Calculations on the (210) face of N2ZnZr [No. 33] with r²SCAN (remark: perhaps lowered by a distortion) yield a γ_surf of 1.61 J/m2.